Calculated properties

r2SCAN+rVV10 gives 2H-tungsten disulphide a unit cell volume (6 atoms) of 108.8 Å³.

DFT-r2SCAN predicts that ZnCuP<sub>2</sub>O<sub>7</sub> (C2, no. 5) has a conventional cell volume (Z = 2) of 238.5 Å³ and a volume per atom of 10.84 Å³.

DFT-HSE06 predicts that ordered SnS<sub>0.2</sub>Se<sub>0.8</sub> (C2/m, no. 12) has a volume of the unit cell (20 atoms) of 532.9 Å³.

DFT-r2SCAN predicts that Zn<sub>8</sub>BeAs<sub>6</sub> (P2<sub>1</sub>, no. 4) has a conventional cell volume of 561.9 Å³, a number of formula units Z of 2 and a volume per atom of 18.73 Å³.

r2SCAN+rVV10 gives tin(II) sulfide (SnS) (Pmn2<sub>1</sub>, no. 31) a conventional cell volume of 106.4 Å³, a number of atoms in the cell of 4 and a volume per atom of 26.61 Å³.

DFT-r2SCAN gives Sn<sub>4</sub>Mg<sub>3</sub>Ca<sub>2</sub> (Cmce, no. 64) a conventional cell volume (36 atoms) of 946.1 Å³.

DFT-r2SCAN gives AgPt<sub>5</sub>Ca<sub>6</sub> (Cmmm, no. 65) a conventional cell volume of 513.1 Å³ and a number of formula units Z of 2.

DFT-r2SCAN predicts that Au<sub>3</sub>VNb<sub>3</sub> (P-6m2, no. 187) (remark: not the ground state) has a volume of the conventional unit cell of 123.7 Å³ and a number of atoms in the cell of 7.